HSE06, with r2SCAN's spin-orbit correction predicts that monoclinic FeSbSe (space group P2₁/c) has a theoretical bandgap of the photodiode absorber of 1.18 eV. HSE06, with r2SCAN's spin-orbit correction predicts that orthorhombic IrZnSbS₂ (space group Pca2₁) (wavelength: 430, thickness: 500, diameter: 20, bias: 1.2, gap: HSE06, bands: semilocal) has a theoretical bandgap of the photodiode absorber of 2.24 eV. HSE06, with r2SCAN's spin-orbit correction gives Y4O5S (space group P-3m1) (wavelength: 266, thickness: 1000, diameter: 30, bias: 2, gap: HSE06, bands: semilocal) a theoretical bandgap of the photodiode absorber of 4.21 eV. HSE06, with r2SCAN's spin-orbit correction predicts that monoclinic Al₂Ba₃P₄ (space group C2/c) (wavelength: 355, thickness: 2000, diameter: 50, bias: 3, gap: HSE06, bands: semilocal) has a theoretical bandgap of the photodiode absorber of 1.78 eV.